Computed values

Within r²SCAN, orthorhombic Ca₂Si is found to have a C44 of 21.8 GPa, a C55 of 22.5 GPa and a C66 of 35.5 GPa.

Within r²SCAN, Cu₂PdSiSe₄ [I4̄2m, #121] is found to have a C11 of 97.8 GPa, a C12 of 73.2 GPa, a C13 of 62.4 GPa, a C33 of 85.9 GPa, a C44 of 18.3 GPa and a C66 of 28.7 GPa.

Within r²SCAN+rVV10 and r²SCAN, Cs3SbS3 [P213] is found to have a C11 of 23.9 GPa, a C12 of 10.6 GPa and a C44 of 6.0 GPa.

In₂MoO₄(TeO₃)₂ [P2₁/c, #14] was studied in r²SCAN+rVV10, where its C11 equals 132 GPa, its C12 equals 58.1 GPa, its C13 equals 29.7 GPa, its C22 equals 138 GPa, its C23 equals 33.3 GPa and its C33 equals 79.3 GPa.